Calculated properties

Rh6 Y1 Zn5 (No. 71)
functional: r2SCAN
interband ε2 (3 eV): 12
interband ε2 (5 eV): 8.2